Calculated properties

Calculations on IrCuAl2 (space group P4/mmm) with PBE yield a N(E) within ~0.2 eV of EF of 0.379 states/eV per atom and an average vF of 6.809 10⁵ m/s.

Calculations on Cr3Si-type Nb₃Sb (P = 9 GPa) with revPBE (remark: doubtful) yield a N(E) within ~0.2 eV of EF of 0.453 states/eV per atom.